Ca3PdSn3Ge2 in P-62m was studied in DFT (r2SCAN), where its elastic tensor component C11 equals 84.7 GPa, its elastic tensor component C12 equals 63.5 GPa, its elastic tensor component C13 equals 30.7 GPa, its elastic tensor component C33 equals 121 GPa and its elastic tensor component C44 equals 32.4 GPa.

Sr2InReN4 in P-1 was studied in DFT (r2SCAN), where its elastic tensor component C24 equals 12.4 GPa, its elastic tensor component C25 equals 7.8 GPa, its elastic tensor component C26 equals 5.0 GPa, its elastic tensor component C34 equals 13.2 GPa, its elastic tensor component C35 equals -4.5 GPa and its elastic tensor component C36 equals 4.6 GPa.

Within DFT (r2SCAN), AcGaF6 in R-3m is found to have an elastic tensor component C11 of 175 GPa, an elastic tensor component C12 of 83.0 GPa, an elastic tensor component C13 of 64.3 GPa, an elastic tensor component C33 of 229 GPa, an elastic tensor component C44 of 33.9 GPa and an elastic tensor component C14 of -2.8 GPa.

Sb2(SO4)3 in P21/c was studied in DFT (r2SCAN), where its elastic tensor component C44 equals 12.4 GPa, its elastic tensor component C55 equals 28.0 GPa, its elastic tensor component C66 equals 16.5 GPa, its elastic tensor component C15 equals -2.9 GPa, its elastic tensor component C25 equals -3.1 GPa and its elastic tensor component C35 equals 3.9 GPa.

Within DFT (r2SCAN), Ba7Ga(BO3)6 in R-3 is found to have an elastic tensor component C15 of 1.1 GPa.

Pd8Al2Ge in C2/m was studied in DFT (r2SCAN), where its elastic tensor component C46 equals 6.1 GPa.

Within DFT (r2SCAN), W2MoCoB3 in Cmcm is found to have an elastic tensor component C11 of 571 GPa, an elastic tensor component C12 of 243 GPa, an elastic tensor component C13 of 233 GPa, an elastic tensor component C22 of 625 GPa, an elastic tensor component C23 of 178 GPa and an elastic tensor component C33 of 647 GPa.

WNiPt6 in I4/mmm was studied in DFT (r2SCAN), where its elastic tensor component C11 equals 358 GPa, its elastic tensor component C12 equals 237 GPa, its elastic tensor component C13 equals 222 GPa, its elastic tensor component C33 equals 365 GPa, its elastic tensor component C44 equals 81.1 GPa and its elastic tensor component C66 equals 144 GPa.

Within DFT (r2SCAN), YRhZn11 in C2/m is found to have an elastic tensor component C11 of 162 GPa, an elastic tensor component C12 of 69.5 GPa, an elastic tensor component C13 of 68.5 GPa, an elastic tensor component C22 of 156 GPa, an elastic tensor component C23 of 86.4 GPa and an elastic tensor component C33 of 159 GPa.

Within r²SCAN+U, CuNiFeF6 in P42nm is found to have an elastic tensor component C11 of 141 GPa, an elastic tensor component C12 of 108 GPa, an elastic tensor component C13 of 99.1 GPa, an elastic tensor component C33 of 194 GPa, an elastic tensor component C44 of 15.5 GPa and an elastic tensor component C66 of 93.7 GPa.

Within DFT (r2SCAN), Ta3W in Cmcm is found to have an elastic tensor component C11 of 325 GPa, an elastic tensor component C12 of 167 GPa, an elastic tensor component C13 of 186 GPa, an elastic tensor component C22 of 327 GPa, an elastic tensor component C23 of 181 GPa and an elastic tensor component C33 of 329 GPa.

Within DFT (r2SCAN), Sr2Ag2Au in C2/m is found to have an elastic tensor component C11 of 56.9 GPa, an elastic tensor component C12 of 28.8 GPa, an elastic tensor component C13 of 26.2 GPa, an elastic tensor component C22 of 63.2 GPa, an elastic tensor component C23 of 34.8 GPa and an elastic tensor component C33 of 53.4 GPa.

Within DFT (r2SCAN), Hf6Ni7Ga16 in Fm-3m is found to have an elastic tensor component C11 of 227 GPa, an elastic tensor component C12 of 102 GPa and an elastic tensor component C44 of 81.1 GPa.

Within DFT (r2SCAN), NaGe2N3 in Cmc21 is found to have an elastic tensor component C44 of 102 GPa, an elastic tensor component C55 of 68.7 GPa and an elastic tensor component C66 of 65.7 GPa.

Within DFT (r2SCAN), ZnSnSi2O6 in C2/c is found to have an elastic tensor component C44 of 44.2 GPa, an elastic tensor component C55 of 61.6 GPa, an elastic tensor component C66 of 46.4 GPa, an elastic tensor component C15 of 26.4 GPa, an elastic tensor component C25 of 6.8 GPa and an elastic tensor component C35 of 24.8 GPa.

Within r²SCAN+rVV10 and r²SCAN, AuAsS in Pca21 is found to have an elastic tensor component C44 of 44.0 GPa, an elastic tensor component C55 of 8.4 GPa and an elastic tensor component C66 of 5.1 GPa.

Within r²SCAN+U, Fe9O10 in P-1 is found to have an elastic tensor component C24 of 11.5 GPa, an elastic tensor component C25 of 4.4 GPa, an elastic tensor component C26 of 5.3 GPa, an elastic tensor component C34 of 7.5 GPa, an elastic tensor component C35 of -6.6 GPa and an elastic tensor component C36 of 4.6 GPa.

Within DFT (r2SCAN), Ni5RhCu2 in Immm is found to have an elastic tensor component C44 of 128 GPa, an elastic tensor component C55 of 126 GPa and an elastic tensor component C66 of 49.3 GPa.

ScMoMn4 in F-43m was studied in DFT (r2SCAN), where its elastic tensor component C11 equals 170 GPa, its elastic tensor component C12 equals 47.8 GPa and its elastic tensor component C44 equals 69.2 GPa.

NdGeBO5 in P21/c was studied in DFT (r2SCAN), where its elastic tensor component C46 equals -3.6 GPa.

Within r²SCAN+rVV10, Ag2MnInSe4 in I-4 is found to have an elastic tensor component C16 of -0.5 GPa.

Within DFT (r2SCAN), Y2GaSe in Cmcm is found to have an elastic tensor component C44 of 38.0 GPa, an elastic tensor component C55 of 83.2 GPa and an elastic tensor component C66 of 41.2 GPa.

Within r²SCAN+U, NaFe3V3O12 in P1 is found to have an elastic tensor component C45 of -0.9 GPa, an elastic tensor component C46 of -1.2 GPa and an elastic tensor component C56 of 5.6 GPa.

Rh3Ge2 in P-3m1 was studied in DFT (r2SCAN), where its elastic tensor component C11 equals 304 GPa, its elastic tensor component C12 equals 152 GPa, its elastic tensor component C13 equals 156 GPa, its elastic tensor component C33 equals 223 GPa, its elastic tensor component C44 equals 82.5 GPa and its elastic tensor component C14 equals -13.4 GPa.

Within DFT (r2SCAN), HoGa3 in P63/mmc is found to have an elastic tensor component C11 of 140 GPa, an elastic tensor component C12 of 44.9 GPa, an elastic tensor component C13 of 45.6 GPa, an elastic tensor component C33 of 156 GPa and an elastic tensor component C44 of 61.9 GPa.

VSF3 in P21/c was studied in r²SCAN+U, where its elastic tensor component C46 equals 6.2 GPa.

Within DFT (r2SCAN), TaMoN in P4/nmm is found to have an elastic tensor component C11 of 604 GPa, an elastic tensor component C12 of 217 GPa, an elastic tensor component C13 of 184 GPa, an elastic tensor component C33 of 543 GPa, an elastic tensor component C44 of 149 GPa and an elastic tensor component C66 of 247 GPa.

Ga3PTe3 in Cm was studied in r²SCAN+rVV10, where its elastic tensor component C11 equals 105 GPa, its elastic tensor component C12 equals 14.1 GPa, its elastic tensor component C13 equals 25.1 GPa, its elastic tensor component C22 equals 100 GPa, its elastic tensor component C23 equals 27.2 GPa and its elastic tensor component C33 equals 84.1 GPa.

Within DFT (r2SCAN), Gd3Pd7P4 in C2/m is found to have an elastic tensor component C11 of 211 GPa, an elastic tensor component C12 of 105 GPa, an elastic tensor component C13 of 96.4 GPa, an elastic tensor component C22 of 193 GPa, an elastic tensor component C23 of 116 GPa and an elastic tensor component C33 of 214 GPa.

Within DFT (r2SCAN), Ag2HgGeS4 in Pc is found to have an elastic tensor component C44 of 13.1 GPa, an elastic tensor component C55 of 14.3 GPa, an elastic tensor component C66 of 12.9 GPa, an elastic tensor component C15 of 1.0 GPa, an elastic tensor component C25 of 0.1 GPa and an elastic tensor component C35 of 0.7 GPa.

La4Al6O15 in C2/c was studied in DFT (r2SCAN), where its elastic tensor component C46 equals 14.4 GPa.

Within DFT (r2SCAN), Bi2CdO4 in I41/amd is found to have an elastic tensor component C11 of 52.8 GPa, an elastic tensor component C12 of 17.9 GPa, an elastic tensor component C13 of 19.4 GPa, an elastic tensor component C33 of 93.2 GPa, an elastic tensor component C44 of 20.7 GPa and an elastic tensor component C66 of 13.7 GPa.